Simulation summary

C7H2F5NO (P21/c); r2SCAN+rVV10; formation energy per atom: -0.76 eV atom⁻¹
Ca2Rh (#12); DFT (r2SCAN); 44 component of the elastic stiffness tensor in Voigt notation: 25.7 GPa; 55 component of the elastic stiffness tensor in Voigt notation: 19.6 GPa; 66 component of the elastic stiffness tensor in Voigt notation: 21.2 GPa; 15 component of the elastic stiffness tensor in Voigt notation: 5.3 GPa; 25 component of the elastic stiffness tensor in Voigt notation: -1.9 GPa; 35 component of the elastic stiffness tensor in Voigt notation: 4.9 GPa
SiTe (#164); r2SCAN+rVV10; layer strain upon isolation from the bulk: -1.6 %; bulk layer spacing d: 4.00 angstrom; minimum interlayer atom–atom distance: 2.70 angstrom
Ti6AlAs2 (#189); DFT (r2SCAN); bulk modulus K: 134 GPa
Pd2InBi (Pbcm); DFT (r2SCAN); DOS at E_F: 0.39 per eV per atom
MoSi2(101) [I4/mmm]/ZnTiO3(0001) [R-3] interface, coincidence cell 2; r2SCAN+rVV10 (remark: this method failed a lab check: work of separation); work of separation (WoS): 1.37 J/m²
Zn5Hg3S8 (#156); hybrid DFT (HSE06); calculated energy band gap: 1.35 eV
LaAc4N5 (#79); r2SCAN shifted to the HSE06 gap; long-wavelength limit of the optical refractive index n_∞: 2.74; optical permittivity ε_opt: 7.48; refractive index at a wavelength of 589 nm: 2.85; Δn(λ → ∞): 0.175; Δn(589 nm): 0.058; direct absorption edge (α = 1 μm⁻¹): 1.11 eV